Within DFT-HSE06, Sc₄AuGa₃ [P4/mmm] is found to have a cell volume per atom of 19.1 Å³ per atom.
Within DFT-r2SCAN, Sr₂Au₃Al₄Ge [P4̄m2] is found to have a cell volume per atom of 21.2 Å³ per atom.
Cs2Na2HgAs2 [R-3m] was studied in PBEsol+SOC, where its cell volume per atom equals 36.9 Å³ per atom.
LiTaPtZn [F4̄3m] was studied in PET-OMat-S (machine-learned potential), where its cell volume per atom equals 14.7 Å³ per atom.